DFT results

r²SCAN run on Sc3Ca2S6 (C2/m, monoclinic) finished: hull distance = 10 meV per atom, cohesive energy (E_coh) = 5.38 eV/atom, N(E_F) = 0.30 per eV per atom, γ_band = 7.7 mJ/(mol K²), density ρ = 2.87 g cm⁻³
r²SCAN run on GaSc6Te3S2 (C2/m, monoclinic) finished: hull distance = 44 meV per atom, cohesive energy (E_coh) = 4.78 eV/atom, N(E_F) = 0.48 per eV per atom, γ_band = 13.4 mJ/(mol K²), density ρ = 4.93 g cm⁻³, DFT+SOC formation energy = -1.468 eV/atom